| Formula | Symmetry | Functional | Remark | Result |
|---|---|---|---|---|
| CoFe2Si | I-4m2 | DFT (r2SCAN) | - | volume of the unit cell (Z = 2) 86.22 Å³; volume per atom 10.78 Å³ |
| Pr2PtGeRu2O12 | P312 | r2SCAN+rVV10 | - | volume of the unit cell (18 atoms) 233.6 Å³; volume per atom 12.98 Å³ |
| TaLaSbO | P4/nmm | MACE-MPA-0 (machine-learned potential) | - | volume of the unit cell 168.7 Å³; number of atoms in the cell 8; volume per atom 21.09 Å³ |
| In4Si3O12 | I-43d | MACE-MPA-0 (machine-learned potential) | - | volume of the unit cell (Z = 4) 987.9 Å³ |
| RbBO2 | R-3c | DFT (r2SCAN) | - | volume of the unit cell (hexagonal axes) 1161 Å³; number of atoms in the cell 72 |
| Cs2Li2TiSe4 | C222 | MACE-MPA-0 (machine-learned potential) | - | volume of the unit cell 579.1 Å³; number of atoms in the cell 18 |
| PdMoTi2 | P4/mmm | hybrid DFT (HSE06) | - | volume of the unit cell (Z = 1) 62.28 Å³ |
| AgNi4Se8 | F-43m | PET-OMAD-S (machine-learned potential) | - | volume of the unit cell (Z = 4) 1017 Å³; volume per atom 19.57 Å³ |
| ordered MgSn0.5Ge0.5O3 | R3 | BLYP | - | volume of the unit cell (hexagonal axes, 30 atoms) 343.8 Å³; volume per atom 11.46 Å³ |
| ordered OsAl1.5Ga0.5 | C2 | AM05 | - | volume of the unit cell (12 atoms) 165.4 Å³; volume per atom 13.78 Å³ |
| SrMgZnGa2 | I-4m2 | DFT (PBEsol) | - | volume of the unit cell (10 atoms) 214.1 Å³ |
| BaSbPO2 | P4/mmm | DFT (PBEsol) | - | volume of the unit cell 90.76 Å³; number of formula units Z 1 |
| Cr2VC2 | Cmcm | DFT (r2SCAN) | - | volume of the unit cell (Z = 4) 190.6 Å³ |
| InPd2Pt3 | Fddd | PET-OMAD-S (machine-learned potential) | - | volume of the unit cell 740.5 Å³; number of formula units Z 8; volume per atom 15.43 Å³ |
| C12H17Cl2N2O3Re | P1 | r2SCAN+rVV10 | - | volume of the unit cell 762.9 Å³; number of formula units Z 2 |
| Ag2ScAlSTe3 | P1 | MACE-MPA-0 (machine-learned potential) | - | volume of the unit cell 244.2 Å³; number of formula units Z 1 |
| Pd2AgHg | P4/mmm | DFT (PBEsol) | - | volume of the unit cell 65.05 Å³; number of formula units Z 1 |
| MnLa2CdO6 | R-3 | r2SCAN+rVV10 | - | volume of the unit cell (hexagonal axes) 382.8 Å³; number of atoms in the cell 30 |
| MgZr(BO3)2 | R-3 | r2SCAN+rVV10 | - | volume of the unit cell (hexagonal axes) 293.4 Å³; number of atoms in the cell 30 |
| SnHgAg2S2Se2 | P1 | DFT (PBEsol) | - | volume of the unit cell 614.8 Å³; number of atoms in the cell 24 |
| Ag2Ge2Si2As5P | P1 | SevenNet-0 (machine-learned potential) | doubtful: it relaxed to a cell whose proportions differ from the given one's by over 8% | volume of the unit cell 276.5 Å³; number of formula units Z 1 |
| FeBaP | P4/nmm | DFT (PBEsol) | - | volume of the unit cell 142.3 Å³; number of atoms in the cell 6; volume per atom 23.71 Å³ |
| cerussite (PbCO3) | Pnma | r2SCAN+rVV10 | - | volume of the unit cell (Z = 4) 258.6 Å³; volume per atom 12.93 Å³ |
| WNb2Si2 | P4/mbm | DFT (PBEsol) | - | volume of the unit cell 150.6 Å³; number of formula units Z 2 |
| ZrYB4 | Pmmm | PET-OMAD-S (machine-learned potential) | - | volume of the unit cell 65.31 Å³; number of formula units Z 1 |
| MgNaSb | P4/nmm | DFT (r2SCAN) | - | volume of the unit cell (6 atoms) 164.3 Å³ |
| PI3 | P63 | DFT-LDA | - | volume of the unit cell (8 atoms) 274.2 Å³ |
| PtNi4Si10 | Immm | DFT (PBE) | - | volume of the unit cell (Z = 2) 421.9 Å³ |
| AgScSe2 | P-3m1 | SCAN+rVV10 | - | volume of the unit cell (Z = 1) 85.75 Å³ |
| Zr2InAl | I-4m2 | r2SCAN+D3(BJ)-ATM | - | volume of the unit cell 166.9 Å³; number of formula units Z 2; volume per atom 20.86 Å³ |
| HfSb2 | Pnma | DFT (PBEsol) | - | volume of the unit cell 277.8 Å³; number of atoms in the cell 12; volume per atom 23.15 Å³ |
| Mo3Ti4 | I4/mmm | DFT (PBEsol) | - | volume of the unit cell 220.6 Å³; number of formula units Z 2; volume per atom 15.75 Å³ |